First-principles data

1. strontium iron titanium oxide Sr3FeTiO7 [I4mm]: r²SCAN+U reflectance (450 nm) 21 %, reflectance (550 nm) 19 %, reflectance (633 nm) 16 %, reflectance (650 nm) 15 %
2. RhPd2PtGa2 intermetallic [Pmc2_1]: r²SCAN reflectance (450 nm) 53 %, reflectance (550 nm) 58 %, reflectance (633 nm) 64 %, reflectance (650 nm) 64 %